Ba2Y2Zn8O13 (Cm); r²SCAN shifted to the HSE06 gap; n_∞ 1.90; high-frequency relative permittivity 3.62; index of refraction at 589 nm 1.95; birefringence Δn at long wavelengths 0.018; birefringence value (Δn) at λ = 589 nm 0.023; Abbe coefficient 24
ErPaS6Sr2 (#14); r²SCAN+rVV10 shifted to the HSE06 gap; n_∞ 2.37; high-frequency relative permittivity 5.61; index of refraction at 589 nm 2.51; birefringence Δn at long wavelengths 0.025; birefringence value (Δn) at λ = 589 nm 0.029; Abbe coefficient 12
RbCO2F (P21/m); r²SCAN shifted to the HSE06 gap; n_∞ 1.44; high-frequency relative permittivity 2.07; index of refraction at 589 nm 1.45; birefringence Δn at long wavelengths 0.166; birefringence value (Δn) at λ = 589 nm 0.175; Abbe coefficient 75
CsNbO6U (#14); r²SCAN shifted to the HSE06 gap; n_∞ 1.84; high-frequency relative permittivity 3.37; index of refraction at 589 nm 1.87; birefringence Δn at long wavelengths 0.085; birefringence value (Δn) at λ = 589 nm 0.075; Abbe coefficient 30